Computed values

Ti2O3 (C2/c); r²SCAN+U (remark: the magnetic order is undecided); maximum local magnetic moment: 0.64 μB; magnetisation μ0M: 0.00 T
CsCl-type GdCd; DFT (r2SCAN); maximum local magnetic moment: 7.39 μB; magnetisation μ0M: 1.73 T; modulus of the electron spin polarization P(EF): 0.00 %; energy of the lowest non-ferromagnetic order relative to the ferromagnetic state: 35 meV per magnetic atom